{"formula": "ThBaN2", "sg": "P6_3/mmc", "xc": "r2SCAN+rVV10", "unit cell volume (8 atoms) [Å³]": 155.5}